Simulation summary

We ran r2SCAN on tetragonal SrRhZnSn2 [P4/nmm] and found that its ε_1 at 633 nm is -2.5 and its imaginary part of the dielectric constant at a wavelength of 633 nm is 20.